VMn$_{2}$Al (I4/mmm) was studied in r2SCAN (remark: doubtful; another spin order may be lower), where its total spin moment per formula unit equals 4.18 μB.
CoSi (Pmmn) was studied in HSE06 (remark: another spin order may be lower), where its net moment per formula unit equals 0.73 μB.
Within r2SCAN, Co2MnO5 (C2/c) is found to have a total spin moment of 0.00 μB/formula unit.
CoPtNi2 (F222) was studied in optB86b-vdW (remark: another spin order may be lower), where its net magnetic moment equals 3.37 μB per formula unit.
V$_{3}$Rh$_{2}$B$_{4}$ (Immm) was studied in r2SCAN, where its total spin moment equals 0.00 μB per formula unit.
Within r2SCAN, MnNb$_{4}$C$_{2}$S$_{4}$ (P2/m) is found to have a magnetic moment per formula unit of 0.00 μB.
Zn$_{8}$Ti$_{7}$MoN$_{16}$ (P1) was studied in r2SCANh, where its net moment per formula unit equals 0.00 μB.
Within r2SCAN, CePt$_{2}$Si$_{2}$ (P4/nmm) is found to have a net moment of 0.00 μB per formula unit.
Within r2SCAN, Sc5Ge2 (R-3m) is found to have a magnetic moment of 4.61 μB/formula unit.
Within r2SCAN, CsHgF$_{3}$ (P4/mmm) is found to have a net magnetic moment per formula unit of 0.00 μB.
CuCo$_{2}$IO$_{6}$ (R3) was studied in r2SCAN (remark: another spin order may be lower), where its net magnetic moment equals 4.0 μB per formula unit.
KC$_{2}$N$_{3}$ (R3) was studied in r2SCAN+rVV10, where its total spin moment equals 0.00 μB/formula unit.
Within r2SCAN+rVV10, Heusler Pd2TiSn (Fm-3m) is found to have a total magnetic moment of 0.00 μB per formula unit.
Within HSE06, PbAu$_{2}$F$_{8}$ (P422) is found to have a magnetic moment of 0.00 μB/formula unit.
Within r2SCAN+rVV10, RbClF (I4/mmm) is found to have a total magnetic moment of 0.00 μB/formula unit.
Ag$_{3}$HgRu$_{4}$O$_{12}$ (R3) was studied in r2SCAN (remark: the magnetic order is undecided), where its total magnetic moment per formula unit equals 0.15 μB.